Calculated properties

We ran rVV10 on double perovskite cesium sodium iron chloride (Fm-3m) and found that its cell volume V (Z = 4) is 1095 Å³ and its volume per atom is 27.38 Å³. When Li3Ca9Nd3Mg34Zn9 (R3m) is calculated with r2SCAN, the conventional cell volume (hexagonal axes) is 4115 Å³ and the number of atoms in the cell is 174. We ran PBE on LiMgSn (P63/mmc) and found that its conventional cell volume (Z = 2) is 133.2 Å³ and its volume per atom is 22.20 Å³. We ran PBE on Bi2AlRuO6 (R3) and found that its cell volume (hexagonal axes) is 360.6 Å³ and its number of atoms in the cell is 30. When niobium(IV) carbide (P-6m2) is calculated with r²SCAN+rVV10, the cell volume V (2 atoms) is 23.09 Å³. When Rb3NbSe4 (Pnma) is calculated with r²SCAN+rVV10, the volume of the unit cell is 1114 Å³, the number of atoms in the cell is 32 and the volume per atom is 34.80 Å³. We ran r²SCAN+rVV10 on AuSO4 (P-1) and found that its unit cell volume (12 atoms) is 169.4 Å³. We ran PBEsol on CaYAg2Sn2 (P-3m1) and found that its unit cell volume is 141.6 Å³, its number of formula units Z is 1 and its volume per atom is 23.60 Å³.